First-principles data

r2SCAN with HSE06 band edges run on ZrGa deposited on CdZnTe2(110) (remark: this method failed its lab check) finished: n-SBH = 0.39 eV, p-SBH = 1.09 eV
hybrid DFT (HSE06) run on zinc-blende SiGe (F-43m), interstitial F next to interstitial O, an ordered alloy (remark: shallow levels aren't counted) finished: highest charge state in which the defect is stable = 1 e, most negative thermodynamically stable charge state = -1 e
DFT (PBEsol) run on BiGaPd2Hf2 (P-4m2, tetragonal) (remark: without LO-TO splitting) finished: top zone-centre optical mode = 193 cm⁻¹
DFT (r2SCAN) run on Sc2W2C3 (C2/m) finished: density of states at the Fermi level = 0.28 per eV per atom
DFT (r2SCAN) run on tremolite (Ca2Mg5Si8O24H2) finished: mean on-site force constant Φii of Ca = 133 N/m, mean on-site force constant Φii of Mg = 187 N/m, mean on-site force constant Φii of H = 292 N/m, mean on-site force constant Φii of Si = 753 N/m, mean on-site force constant Φii of O = 351 N/m
DFT (r2SCAN) run on Li2Al2Si4O11(OH)2·H2O (P1) finished: formation energy per atom = -2.49 eV/atom
hybrid DFT (HSE06) run on TmPb2SbO6 (C2/c, monoclinic) (remark: 4f levels left out) finished: theoretical energy band gap = 3.93 eV
DFT (r2SCAN) run on LaPO (Cmcm) finished: formation energy per atom = -2.54 eV/atom
DFT (r2SCAN) run on SnFe3Hf2 (P63/mmc, hexagonal) finished: bulk modulus B0 = 133 GPa
r2SCAN+rVV10 run on bcc W(110) with a Cu3Sn(001) overlayer, coincidence cell 3 finished: ideal work of separation = 3.47 J/m², minimum interfacial distance = 2.63 Å, V_CPD = -0.314 eV
DFT (r2SCAN) run on MgIrCu (Imma) finished: density of states at the Fermi level = 0.50 per eV per atom
r2SCAN+rVV10 run on AlSr2SbTe5 (Cmc21, orthorhombic), 300 K finished: cutoff frequency for 50% of the phonon heat transport = 32 cm⁻¹, cutoff frequency for 90% of the phonon heat transport = 100 cm⁻¹
r2SCAN+U run on AlGaCuO4 (P4122, tetragonal), (110) facet finished: surface ionization potential (IP) = 6.02 eV
DFT (r2SCAN) run on ZnIrNiTa (I-4m2, tetragonal) finished: EFG asymmetry parameter η at the Ta site = 0.00, Ni-site Vzz = -5.04 ×10²¹ V/m², EFG asymmetry parameter η at the Ni site = 0.00
DFT (r2SCAN) run on TiVZn2 (P4/mmm) finished: 3d-projected local density of states at the Fermi level per eV per titanium atom = 1.14, 3d-projected local density of states at the Fermi level per eV per vanadium atom = 0.92, 3d-projected local density of states at the Fermi level per eV per zinc atom = 0.014
DFT (r2SCAN) run on SnV6As (Pm-3, cubic) finished: shear elastic modulus = 90.2 GPa, modulus of elasticity = 233 GPa, Poisson's ratio = 0.29, mass density = 7.39 g/cc, bulk modulus B = 189 GPa, A^U = 0.40
DFT (r2SCAN) run on SrPuO4 (C2/m) finished: rms atomic displacement of strontium per Cartesian direction at 0 K = 0.038 Å, rms atomic displacement of plutonium per Cartesian direction at 0 K = 0.025 Å, rms atomic displacement of oxygen per Cartesian direction at 0 K = 0.057 Å
DFT (r2SCAN) run on Zr2SnC MAX phase (P63/mmc), (10-10) surface, ending in Sn (out of Zr2Sn) over 2 Zr (out of Zr2Sn) and 2 C finished: work function = 3.73 eV
DFT (r2SCAN) run on ZnSe3O9 (Cc, monoclinic) finished: energy above hull (E_hull) = 70 meV atom⁻¹, cohesive energy (E_coh) = 3.40 eV/atom, mass density = 3.74 g/cc
r2SCAN+rVV10 shifted to the HSE06 gap run on BeLi2Br4 (I-42m, tetragonal) finished: threshold energy for direct absorption of 1 per micrometer = 6.48 eV, theoretical excess of the optical onset over the energy gap = 0.09 eV, threshold energy for direct absorption of 10 per micrometer = 7.07 eV, direct absorption coefficient at 589 nm = 0.00 per μm, photovoltaic efficiency limit of a 0.5 μm film from direct optical transitions = 0.0 %
hybrid DFT (HSE06) run on YLuAu6 (Pmm2) finished: volume per atom = 19.5 A^3/atom
DFT (r2SCAN) run on Ru2ScSi (Fm-3m, cubic) finished: shear elastic modulus = 77.7 GPa, modulus of elasticity = 208 GPa, Poisson's ratio = 0.34, mass density = 8.13 g/cc, bulk modulus B = 212 GPa, A^U = 0.33
r2SCAN+U+rVV10 run on ordered Cs0.5Rb0.5MnBr3 (C2/c, monoclinic) finished: dNN(Mn–Br) = 2.46 Å, dNN(Rb–Br) = 3.27 Å, dNN(Cs–Br) = 3.63 Å
r2SCAN shifted to the HSE06 gap run on chalcopyrite zinc tin diphosphide (I-42d, tetragonal) finished: theoretical excess of the optical onset over the energy gap = 0.04 eV, threshold energy for direct absorption of 10 per micrometer = 2.57 eV, direct absorption coefficient at 589 nm = 3.9 per μm, photovoltaic efficiency limit of a 0.5 μm film from direct optical transitions = 27.1 %